{"formula": "LiY2Ga", "sg": "Fm-3m", "xc": "GGA-PBEsol", "volume of the conventional unit cell (16 atoms) [Å³]": 361.8, "volume per atom [Å³]": 22.61}
{"formula": "RuCoPtSi6", "sg": "Imm2", "xc": "PET-OMat-S (machine-learned potential)", "remark": "doubtful: it relaxed to a cell whose proportions differ from the given one's by over 8%", "volume of the conventional unit cell (18 atoms) [Å³]": 261.7}
{"formula": "GaAlP2", "sg": "P-4m2", "xc": "r2SCAN+rVV10", "volume of the conventional unit cell [Å³]": 81.00, "number of formula units Z": 1, "volume per atom [Å³]": 20.25}
{"formula": "Pb2CdSnSe4", "sg": "R3m", "xc": "AM05", "volume of the conventional unit cell (hexagonal axes) [Å³]": 647.5, "number of atoms in the cell": 24}